Computed values

Within DFT-r2SCAN, Be2B7N7Te2 [P3] is found to have a unit cell volume of 687.4 Å³ and a number of atoms in the cell of 54. Within DFT-r2SCAN, orthorhombic PdPtGe$_2$ [Pmc2$_1$, No. 26] is found to have a cell volume V of 130.4 Å³ and a number of formula units Z of 2. orthorhombic ThTeF$_2$ [Pmmn, No. 59] was studied in DFT-PBEsol, where its cell volume (8 atoms) equals 151.6 Å³ and its volume per atom equals 18.95 Å³. Within DFT-r2SCAN, hexagonal Li$_2$MgSi [P$\bar{6}$m2, No. 187] is found to have a unit cell volume (8 atoms) of 138.5 Å³. ilmenite CdSnO$_3$ [R$\bar{3}$, No. 148] was studied in DFT-r2SCAN, where its volume of the conventional unit cell (hexagonal axes) equals 393.3 Å³ and its number of formula units Z equals 6. orthorhombic SrZnSb$_2$ [Pnma, No. 62] was studied in r2SCAN+rVV10, where its unit cell volume (Z = 4) equals 441.4 Å³. Within DFT-r2SCAN, hexagonal YPt$_2$B [P6$_2$22, No. 180] is found to have a unit cell volume of 195.4 Å³, a number of formula units Z of 3 and a volume per atom of 16.28 Å³. Within DFT-r2SCAN, LiNbO3-type ZnGeO$_3$ [R3c, No. 161] is found to have a unit-cell volume (hexagonal axes) of 285.9 Å³, a number of atoms in the cell of 30 and a volume per atom of 9.529 Å³. rhombohedral RbBiOTe [R3m, No. 160] was studied in DFT-r2SCAN, where its volume of the unit cell (hexagonal axes, 12 atoms) equals 326.5 Å³. MnFeNi2 [I-4m2] was studied in MEAM (force field), where its unit cell volume equals 92.75 Å³ and its number of formula units Z equals 2. Within PET-OMat-S+D3(BJ) (machine-learned potential), monoclinic InGa$_5$Te$_6$ [Cm, No. 8] is found to have a conventional cell volume of 736.2 Å³ and a number of formula units Z of 2. PbCd2ZnSe4 [Pm] was studied in DFT-PBEsol, where its unit cell volume (8 atoms) equals 221.0 Å³. TlZrTe2 [P-3m1] was studied in r2SCAN+rVV10, where its unit cell volume equals 121.2 Å³ and its number of atoms in the cell equals 4. Within r2SCAN+rVV10, orthorhombic LiAlSi$_3$As$_4$ [Pmc2$_1$, No. 26] is found to have a unit cell volume (18 atoms) of 398.0 Å³. ScTaN2 [P63/mmc] was studied in DFT-r2SCAN, where its unit cell volume (8 atoms) equals 85.76 Å³. Within DFT-r2SCAN, orthorhombic Sc$_3$NiC$_4$ [Immm, No. 71] is found to have a cell volume (Z = 2) of 177.6 Å³. trigonal VZr$_3$Ti$_2$N$_6$ [P$\bar{3}$m1, No. 164] was studied in PET-OMat-S (machine-learned potential), where its unit cell volume equals 129.3 Å³, its number of formula units Z equals 1 and its volume per atom equals 10.78 Å³. hexagonal CaCu$_5$ [P6/mmm, No. 191] was studied in DFT-r2SCAN, where its unit cell volume equals 88.44 Å³ and its number of atoms in the cell equals 6. trigonal RbPd$_2$Se$_3$ [P$\bar{3}$m1, No. 164] was studied in r2SCAN+rVV10, where its cell volume V equals 315.0 Å³ and its number of formula units Z equals 2. Within DFT-r2SCAN, orthorhombic SmNiZn$_2$ [Cmcm, No. 63] is found to have a volume of the conventional unit cell (16 atoms) of 275.8 Å³. Within DFT-PBEsol, orthorhombic AlNbO$_4$ [Cmcm, No. 63] is found to have a volume of the unit cell (24 atoms) of 282.3 Å³. Within DFT-PBE, tetragonal RbInZr$_2$O$_6$ [I$\bar{4}$2m, No. 121] is found to have a volume of the unit cell (20 atoms) of 274.8 Å³ and a volume per atom of 13.74 Å³. tetragonal CaLa$_2$Cu$_3$ [P4/mmm, No. 123] was studied in DFT-PBEsol, where its unit cell volume equals 136.6 Å³ and its number of atoms in the cell equals 6. Within PET-OMat-S (machine-learned potential), NiIn2SnBi [P3m1] is found to have a unit cell volume (5 atoms) of 127.5 Å³ and a volume per atom of 25.51 Å³.